1. trigonal ZrTaC2 (P-3m1): SevenNet-l3i5 (machine-learned potential) cell volume V (Z = 3) 146.0 Å³
2. monoclinic TlBa2ReN4 (P21/m): r2SCAN meta-GGA unit cell volume (16 atoms) 321.4 Å³
3. Pb6S5 (C2/m): r2SCAN meta-GGA cell volume 611.4 Å³, number of formula units Z 2
4. orthorhombic In2Te5 (Cmc21): PBE+D3(BJ) conventional cell volume (Z = 4) 937.4 Å³
5. trigonal Ga5AlAs2Sb4 (P3m1): r2SCANh volume of the conventional unit cell (12 atoms) 320.1 Å³, volume per atom 26.68 Å³
6. VRh (Cmmm): r2SCAN meta-GGA volume of the unit cell 107.4 Å³, number of formula units Z 4
7. Na2Ti2Sb2O (I4/mmm): PBE+D3 unit cell volume (Z = 2) 274.3 Å³
8. rhombohedral In5Ga2P5As2 (R3m): r2SCAN+D3(BJ)-ATM volume of the conventional unit cell (hexagonal axes, 42 atoms) 1035 Å³, volume per atom 24.64 Å³
9. wurtzite InP (P63mc): DFT (PBEsol) conventional cell volume (Z = 2) 101.1 Å³, volume per atom 25.26 Å³
10. NiAs-type SnCu (P63/mmc): TM unit cell volume 72.10 Å³, number of formula units Z 2, volume per atom 18.02 Å³
11. monoclinic Sr2Ca2SiGeO8 (C2): r2SCAN+D3(BJ) unit cell volume 398.5 Å³, number of formula units Z 2, volume per atom 14.23 Å³
12. monoclinic PtNiAl3 (P21/m): r2SCAN meta-GGA unit-cell volume 147.8 Å³, number of atoms in the cell 10